- LaIr4In2Ge4 (lanthanum iridium indium germanide) [I-42m, #121]: DFT (r2SCAN) volume-normalised absorption cross-section of a small spherical particle in water over 400–700 nm 7.1 μm²/μm³, volume-normalised absorption cross-section of a small spherical particle in water over 700–1350 nm 2.4 μm²/μm³